We ran r2SCAN on perovskite ScSmO3 and found that its conventional cell volume is 253.6 Å³, its number of atoms in the cell is 20 and its volume per atom is 12.68 Å³.

We ran rVV10 on C5FeTe5 (C2/c) and found that its conventional cell volume is 1200 Å³ and its number of atoms in the cell is 44.

When SrBaGe2 (Pmc2_1) is calculated with r²SCAN+D3(BJ)-ATM, the conventional cell volume is 242.4 Å³ and the number of formula units Z is 2.

When Re2NaO6 (Fm-3m) is calculated with r2SCAN, the conventional cell volume is 436.0 Å³, the number of atoms in the cell is 36 and the volume per atom is 12.11 Å³.

We ran PBE on NiCoFe (I4mm) and found that its conventional cell volume is 67.38 Å³, its number of atoms in the cell is 6 and its volume per atom is 11.23 Å³.

When ZnCd5SSe5 (P3m1) is calculated with r2SCAN, the conventional cell volume (12 atoms) is 327.8 Å³.

We ran SCAN+rVV10 on NbHf2Sb (P4/mmm) and found that its conventional cell volume (Z = 1) is 80.24 Å³.

We ran HSE06 on Na4GaI5 (C2/m) and found that its conventional cell volume (20 atoms) is 696.6 Å³ and its volume per atom is 34.83 Å³.

When Ru3ScGe (Pnma) is calculated with r2SCAN, the conventional cell volume (Z = 4) is 302.0 Å³.

When ZnMgSe2 (I-42d) is calculated with r2SCAN, the conventional cell volume is 391.7 Å³ and the number of formula units Z is 4.

We ran r²SCAN+rVV10 on SnLa2As (Cmcm) and found that its conventional cell volume is 493.1 Å³ and its number of formula units Z is 4.

When VHoO4 (I4_1/a) is calculated with r2SCAN, the conventional cell volume is 278.2 Å³ and the number of atoms in the cell is 24.

When Ruddlesden-Popper Fe3Sr4O10 is calculated with r2SCAN, the conventional cell volume (34 atoms) is 407.0 Å³.

When Mg3S2Se (Imm2) is calculated with PET-OMAD-S+D3(BJ) (machine-learned potential), the conventional cell volume (Z = 2) is 275.4 Å³ and the volume per atom is 22.95 Å³.

We ran PBE on Sn4In3Au (C2/m) and found that its conventional cell volume is 461.3 Å³ and its number of atoms in the cell is 16.

We ran r2SCAN on Ti2TaNbRu2Al10 (I4/mmm) and found that its conventional cell volume (32 atoms) is 489.0 Å³ and its volume per atom is 15.28 Å³.

We ran PBE+U on In6Au4Gd (Fddd) and found that its conventional cell volume is 2111 Å³, its number of formula units Z is 8 and its volume per atom is 23.99 Å³.

When SnNi8Sc3 (P3m1) is calculated with r2SCAN, the conventional cell volume (12 atoms) is 161.0 Å³.

When Zn8Mn4La (I4/mmm) is calculated with PBEsol, the conventional cell volume is 391.3 Å³, the number of atoms in the cell is 26 and the volume per atom is 15.05 Å³.

We ran HSE06+D3(BJ) on CuC2N2Se2 (P-1) and found that its conventional cell volume (Z = 1) is 127.0 Å³.

We ran r²SCAN+rVV10 on Nb3SeI7 (P3m1) and found that its conventional cell volume is 342.9 Å³ and its number of atoms in the cell is 11.

When GaAgSe2O8 (C2/m) is calculated with HSE12s, the conventional cell volume is 335.7 Å³ and the number of formula units Z is 2.

We ran r2SCAN on TiCrC2 (P63/mmc) and found that its conventional cell volume (Z = 2) is 75.68 Å³.

We ran r2SCAN on Li2AuSb (F-43m) and found that its conventional cell volume (Z = 4) is 281.6 Å³ and its volume per atom is 17.60 Å³.